formula  symmetry  theory  result
L12 NiAu3  Pm-3m, no. 221  PBEsol  volume of the conventional unit cell 62.58 Å³; number of atoms in the cell 4
SrGaAlSe4  P4/nbm  PET-OMat-S (machine-learned potential)  volume of the conventional unit cell (14 atoms) 388.9 Å³